Q: What does HSE06+D3 give for YFBr2 (#71)?
A: The conventional cell volume (8 atoms) is 236.8 Å³ and the volume per atom is 29.60 Å³.